Simulation summary

r2SCAN with HSE06 band edges predicts that Ni replacing Al in Al$_5$C$_3$N (P6$_3$/mmc) (Wyckoff position 4f (1/3, 2/3, 0.05)) has a trap level E$_t$ − E$_v$ (+/0) of 0.42 eV, a trap depth E$_c$ − E$_t$ (+/0) of 1.90 eV, a trap level E$_t$ − E$_v$ (0/-) of 0.80 eV, a trap depth E$_c$ − E$_t$ (0/-) of 1.52 eV, a trap level E$_t$ − E$_v$ (-/2-) of 1.54 eV and a trap depth E$_c$ − E$_t$ (-/2-) of 0.77 eV. r2SCAN gives strontium nickel rhodium carbide (Sr$_4$NiRh$_2$C$_5$) (C2/m) an unscreened Drude ħω_p of 1.84 eV, a minimum Drude plasma frequency over polarization directions of 0.65 eV, a position of the lowest plasmon resonance of 11.30 eV, a total solar absorptance of an opaque surface of 61 %, a visible light transmittance of a 10 nm film of 50 % and a width of the photon-energy range with hyperbolic dispersion of 0.30 eV. r2SCAN+rVV10 predicts that F-43m DyNiSb(100) on I4/mmm Sr2TiO4(001) has a work of separation (WoS) of 1.21 J m⁻², a shortest nearest-neighbor distance across the interface of 1.77 Å and an interfacial dipole shift of 2.10 eV. PBEsol gives the Nb-Pt-In compound NbPtIn (F-43m) a lowest zone-centre optic mode frequency (negative when imaginary) of 180.4 cm⁻¹. r2SCAN+rVV10 gives NiGeO$_3$ (R-3) a largest on-site spin moment of 1.681 μ_B. PBEsol predicts that the Ni-Pt compound NiPt (Pmma) has a volume per atom of 12.8 Å^3/atom. BEEF-vdW gives Zn$_4$S$_2$SeTe (P3m1) a lowest zone-centre optic mode frequency (negative when imaginary) of 31.78 cm⁻¹. r2SCAN+rVV10 predicts that Cs3Tb2TmS6 (C2/m) (remark: 4f levels left out) has a formation energy relative to the convex hull of 4 meV per atom and a density of 5.25 g/cm3. PBEsol+SOC gives Ru substituting for As in InAsS4 (I-4) (1 in 5) a M$_{tot}$ per cell of 0.996 μ_B, a largest on-site spin moment of 0.451 μ_B and a largest single-atom μ$_{orb}$ (magnitude) of 0.001 μ_B. r2SCAN+rVV10 gives the Na-Sr-Hg-Bi compound NaSrHgBi (P4$_2$/mmc) a volume per atom of 30.2 Å^3/atom. r2SCAN predicts that Ca6Pd2O (P21/c) has a V$_{zz}$(O) of 1.38 ×10²¹ V/m², a η$_Q$(O) of 0.59, a magnitude of e²qQ/h at the O site of 0.854 MHz and a highest ν$_{NQR}$(O) of 0.242 MHz. r2SCAN predicts that ScGa7 (Fm-3m) (remark: metallic, and in good metals electrons carry most of the heat) has a B/G ratio of 5.63, a speed of longitudinal sound waves of 3.69 km/s, a v$_t$ of 1.40 km/s, a mean sound velocity v$_m$ of 1.59 km/s, a θ$_{Debye}$ of 182 K and a κ$_{ph}$,min of 0.53 W/(m K). r2SCAN with HSE06 band edges predicts that Ni replacing Ga in Ga$_2$SiSe (I-42d) (in the growth environment that most promotes this defect) (remark: further charges may be stable) has a ΔH$_f$ (E$_F$ = E$_{VBM}$ + E$_g$/2) of 2.34 eV. r2SCAN gives FrScC$_2$O$_6$ (C2/c) a scandium 3d occupation number per atom of 1.2, an occupied Sc 3d band center relative to the valence band maximum of -3.96 eV, a carbon 2p occupation number per atom of 1.4, an occupied C 2p band center relative to the valence band maximum of -6.17 eV, an oxygen 2p occupation number per atom of 4.8 and an occupied O 2p band center relative to the valence band maximum of -3.14 eV. r2SCAN predicts that the Fe-Co-Ga compound FeCoGa (P-3m1) has a net magnetization of 1.27 T and a spin polarization ratio at the Fermi level of -21 %. r2SCAN+U shifted to the HSE06 gap predicts that strontium vanadium oxide (Sr$_{16}$V$_8$O$_{31}$) (P1) has a calculated absorption onset relative to the band gap of 0.10 eV, a photon energy at which the direct absorption coefficient reaches 10 μm⁻¹ of 1.68 eV, a direct optical absorption coefficient α at λ = 589 nm of 16 per μm and an ideal PCE at 0.5 μm absorber thickness (direct transitions only) of 27.1 %. r2SCAN predicts that the V-Fe-Co-Ga compound VFeCo$_4$Ga$_2$ (P4/mmm) has a bulk modulus B of 194 GPa. r2SCAN+U gives MnHPO$_3$ (P2$_1$/c) an oxygen 2p occupation number per atom of 5.1 and an occupied O 2p band center relative to the valence band maximum of -3.97 eV. r2SCAN gives the Y-Mg-Pd compound Y$_3$Mg$_2$Pd$_4$ (C2/m) an unscreened Drude ħω_p of 3.52 eV, a minimum Drude plasma frequency over polarization directions of 2.52 eV, a position of the lowest plasmon resonance of 9.26 eV, a LSPR quality factor −ε′/ε″ (λ = 633 nm) of 0.48, a total solar absorptance of an opaque surface of 38 % and a visible light transmittance of a 10 nm film of 39 %. r2SCAN+rVV10 predicts that cesium rubidium neptunium bromide (CsRb$_2$NpBr$_8$) (P2/m) has a minimum neptunium–bromine bond distance d$_{min}$ of 2.75 Å, a minimum Br–Br interatomic distance of 2.99 Å, a minimum rubidium–bromine bond distance d$_{min}$ of 3.28 Å and a minimum cesium–bromine bond distance d$_{min}$ of 3.75 Å. r2SCAN gives Pa$_2$O$_5$H$_2$ (Cmmm) a calculated band gap of 2.98 eV. r2SCAN gives manganese iridium gallium silicide (Mn$_4$Ir$_2$GaSi) (P-4m2) a mean Bader charge on manganese atoms of 0.63 e, a mean Bader charge on iridium atoms of -1.44 e, a mean Bader charge on gallium atoms of 0.21 e and a mean Bader charge on silicon atoms of 0.18 e. r2SCAN predicts that the Zr-V-Re compound Zr$_2$VRe$_3$ (R-3m) has a bulk modulus B of 239 GPa. r2SCAN predicts that MnIr3 (Pm-3m) has an average linear thermal expansion coefficient at 100 K of 6.0 ppm/°C, an average linear thermal expansion coefficient at 200 K of 7.9 ppm/°C, an average linear thermal expansion coefficient at 300 K of 8.4 ppm/°C, an average linear thermal expansion coefficient at 400 K of 8.6 ppm/°C, an average linear thermal expansion coefficient at 500 K of 8.7 ppm/°C and an average linear thermal expansion coefficient at 700 K of 8.8 ppm/°C.